Calculated properties

Crystal  Symmetry  Method  Result
C5H5N6NaO  P21/c  r2SCAN+rVV10 shifted to the HSE06 gap  RI at 589 nm (5° from the c axis) 1.50; RI at 589 nm (almost normal to the bc plane) 1.86; n (E ∥ b, λ = 589 nm) 2.01
K3Rh3NpS8  R-3m  r2SCAN shifted to the HSE06 gap  refractive index for 589 nm light polarised normal to the c axis 3.16; index of refraction along c at a wavelength of 589 nm 2.55
AlNiS2  I2_12_12_1  r2SCAN shifted to the HSE06 gap  refractive index at 589 nm for light polarized along a 5.42; n (E ∥ b, λ = 589 nm) 3.17; index of refraction along c at a wavelength of 589 nm 5.83
La2PmS6Tl3  C2/m  r2SCAN+rVV10 shifted to the HSE06 gap  refractive index at 589 nm for light polarized along a 2.70; n (E ∥ b, λ = 589 nm) 2.70; n(589 nm, E ⊥ ab) 2.72